DFT results

MgZr2Ni in P4mm
functional: DFT-r2SCAN
DOS(E_F): 0.68 per eV per atom

Ir₃Ni on an a-HfO₂ substrate
functional: DFT-r2SCAN
remark: a learned potential made the glass; this method failed a lab check: effective work function on HfO₂
EWF: 4.641 eV

scheelite-type RbReO₄, electrons in the conduction band
functional: r²SCAN + spin-orbit coupling
maximum S²σ/τ at room temperature: 5.7 ×10¹⁰ W/(m K² s)
maximum S²σ/τ at 600 K: 10 ×10¹⁰ W/(m K² s)
maximum S²σ/τ at 900 K: 11 ×10¹⁰ W/(m K² s)

FeInF₆ in #148, evaluated at temperature T = 600 K
functional: r²SCAN+U
phonon thermal conductivity along the a axis: 2.3 W m-1 K-1
κ_ph ∥ b: 2.3 W m-1 K-1
phonon thermal conductivity parallel to c: 3.1 W m-1 K-1

CaAg₄Al in #65
functional: DFT-r2SCAN
calculated band gap: 0.00 eV

C₁₀H₁₀O₅Pb in #2
functional: r²SCAN+rVV10 shifted to the HSE06 gap
static index of refraction (electronic only): 1.79
clamped-ion dielectric permittivity ε(∞): 3.22
refractive index at a wavelength of 589 nm: 1.83
static electronic birefringence: 0.172
birefringence Δn at 589 nm: 0.192
V_d: 29

Y₃Ge₄(001) (Cmcm)/Ge₂ON₂(110) (Cmc2₁) junction, coincidence cell 2
functional: r²SCAN+rVV10
remark: this method failed a lab check: work of separation
interfacial work of separation: 2.26 J/m2

NaCl-type PuAs
functional: DFT (LDA)
net magnetization: 2.47 Bohr magnetons per atom
experiment: saturation moment per atom = 0.175 μB

RbVMoO₆ in #62
functional: DFT-r2SCAN
formation energy from the elements: -2.33 eV atom⁻¹

Y₄Mg₃ in #139
functional: DFT-r2SCAN
imaginary part of the dielectric constant due to interband transitions at 0.5 eV: 62
imaginary part of the dielectric constant due to interband transitions at 0.75 eV: 46
imaginary part of the dielectric constant due to interband transitions at 1 eV: 33
imaginary part of the dielectric constant due to interband transitions at 1.25 eV: 28
imaginary part of the dielectric constant due to interband transitions at 1.5 eV: 22
imaginary part of the dielectric constant due to interband transitions at 2 eV: 17

Ba₂SrY₂Cu₂PtO₁₀ in #12
functional: DFT-r2SCAN
ρ: 6.73 g/cm^3
formation energy ΔE_cp relative to the most competing phases: -7 meV/atom
cohesive energy E_c: 5.54 eV atom⁻¹

Pd₃In in #221, +1.6% [111] uniaxial strain, lateral dimensions fixed
functional: DFT (LDA)
density of states N(E) averaged over approximately E_F ± 0.2 eV: 0.863 states/eV per atom
average v_F: 3.370 10⁵ m/s